DFT results

DFT (r2SCAN) predicts that NdRu4P12 skutterudite has a plasma frequency of 1.57 eV, a rms Fermi velocity of 2.21 ×10⁵ m/s and a resistivity times mean free path of 52.4 ×10⁻¹⁶ Ω m². DFT (PBEsol) predicts that substitutional W on the Sc site (next to 2 As, 3 Sb and 1 Te) in monoclinic Sc4Sb2AsTe [P2/m] (1/16 substitution) has a substitution energy of 4.30 eV. r2SCAN+rVV10 predicts that LiCdSBr [P3m1] has an electron mass (in the ab plane) of 0.20 m_e and an electron mass (along c) of 0.36 m_e. r2SCAN+U+rVV10 shifted to the HSE06 gap predicts that triclinic BaCrSn2Cl8 [P-1] has a refractive index at long wavelengths of 1.88, an electronic permittivity of 3.53, a refractive index at 589 nm of 1.93, a birefringence at long wavelengths of 0.047, a birefringence at 589 nm of 0.050 and a Abbe number of 26.